Calculated properties

We ran DFT (PBEsol) on Pt2Mo-type VNi<sub>2</sub> [Immm] and found that its volume of the conventional unit cell (6 atoms) is 65.93 Å³.
When Sr2RhCoN [P4/mmm] is calculated with MACE-MPA-0 (machine-learned potential), the volume of the conventional unit cell is 109.4 Å³ and the number of atoms in the cell is 5.
When RbIr<sub>4</sub>GaAl<sub>2</sub>Ge [P4/nmm] is calculated with r²SCAN+rVV10, the volume of the conventional unit cell is 314.1 Å³, the number of atoms in the cell is 18 and the volume per atom is 17.45 Å³.
We ran DFT (PBEsol) on In2Ga2P3As [Pm] and found that its volume of the conventional unit cell is 186.9 Å³, its number of formula units Z is 1 and its volume per atom is 23.36 Å³.